DFT results

hexagonal TiV8Zn3Ga2C4 [P-6m2, No. 187] | DFT (r2SCAN) (remark: the magnetic order is undecided) | net magnetic moment 0.00 μB per formula unit
Ti6O7 [C2/m] | DFT (r2SCAN) | net magnetic moment 0.00 μB per formula unit